{"formula": "zinc-blende magnesium selenide", "lab value": "band gap 4.05 eV (zinc blende, 300 K)", "xc": "HSE06+D3", "calculated band-gap energy [eV]": 3.8}
{"formula": "non-crystalline B-Ti-Al-O (cation ratio B:Ti:Al = 51:25:24)", "xc": "r2SCAN+rVV10", "remark": "a learned potential made the glass", "mass density [g/cm3]": 2.73}
{"formula": "VMgP₂O₇", "sg": "C2, #5", "xc": "r2SCAN+U", "V 3d orbital occupancy per atom": 3.4, "band center ε_3d − E_VBM of occupied V states [eV]": -0.68, "P 3p orbital occupancy per atom": 0.9, "band center ε_3p − E_VBM of occupied P states [eV]": -7.98, "O 2p orbital occupancy per atom": 4.9, "band center ε_2p − E_VBM of occupied O states [eV]": -5.74}
{"formula": "Sc5Ge2Te2", "sg": "Cmce", "xc": "r2SCAN", "shear modulus of elasticity [GPa]": 44.7, "elastic modulus [GPa]": 111, "Poisson's ratio": 0.24, "ρ [g/cm3]": 5.25, "bulk modulus [GPa]": 71.1, "AU": 0.18}
{"formula": "Hf₂ON₂", "sg": "P1, #1", "xc": "r2SCAN+rVV10", "bulk modulus B [GPa]": 231}
{"formula": "MnAgSe₂", "sg": "P3̄m1, #164", "xc": "r2SCAN+rVV10", "volume [Å3/atom]": 20}
{"formula": "AlCd₂AgTe₄", "sg": "I4̄2m, #121", "case": "vacant silver site (VAg)", "xc": "r2SCAN+rVV10 with HSE06 band edges", "ε(0/-1) − Ev [eV]": 0.06, "Ec − ε(0/-1) [eV]": 1.77}
{"formula": "TiCu₃CsSe₄", "sg": "P2₁/m, #11", "xc": "r2SCAN+rVV10", "stiffness coefficient c44 [GPa]": 2.6, "stiffness coefficient c55 [GPa]": 19.4, "stiffness coefficient c66 [GPa]": 20.0, "stiffness coefficient c15 [GPa]": -0.4, "stiffness coefficient c25 [GPa]": -0.5, "stiffness coefficient c35 [GPa]": -0.6}